{"compound": "In4CuPd", "space_group": "P4/mmm", "method": "DFT-r2SCAN", "ε″ (interband, 3 eV)": 6.5, "ε″ (interband, 5 eV)": 4.5}